Computed values

At the r2SCAN level, YRh3Si2 (P6/mmm) shows an energy above hull of 48 meV/atom, a cohesive energy of 6.05 eV/atom, a states at Fermi level of 0.25 per eV per atom, an unenhanced Sommerfeld coefficient of 3.54 mJ/(mol K²) and a density of 7.92 g/cm³. According to r2SCAN, Ca2Ni3IrSb4 (P-4m2, tetragonal) has an energy above hull of 57 meV/atom, a cohesive energy of 4.06 eV/atom, a states at Fermi level of 0.64 per eV per atom, an unenhanced Sommerfeld coefficient of 15.0 mJ/(mol K²), a density of 7.74 g/cm³ and a formation energy with spin-orbit coupling of -0.515 eV/atom.